Simulation summary

PtAu3Ga2 (space group #123) was studied in DFT (r2SCAN), where its volume equals 16.3 Å³/atom.
TiWMoCr (space group F-43m) was studied in DFT (r2SCAN), where its electrons per atom (filled shells, Ti 3d) equals 2.8, its band centre from the Fermi level (filled shells, Ti 3d) equals -1.74 eV, its electrons per atom (filled shells, W 5d) equals 4.9, its band centre from the Fermi level (filled shells, W 5d) equals -2.47 eV, its electrons per atom (filled shells, Mo 4d) equals 5.4 and its band centre from the Fermi level (filled shells, Mo 4d) equals -2.26 eV.
An oxygen substitutional on selenium in RuPSe (space group #14) was studied in r²SCAN with HSE06 band edges (remark: further charges may be stable), where its zero phonon line (electron capture at charge +2) equals 0.49 eV, its relaxation energy (electron capture at charge +2) equals 0.10 eV, its emission peak if radiative (electron capture at charge +2) equals 0.40 eV and its emission width at 300 K (electron capture at charge +2) equals 0.17 eV.
Within DFT (r2SCAN), La2FeAgN (space group P4/mmm) is found to have a mean Bader charge (La) of 1.41 e, a mean Bader charge (Fe) of 0.10 e, a mean Bader charge (Ag) of -1.25 e and a mean Bader charge (N) of -1.66 e.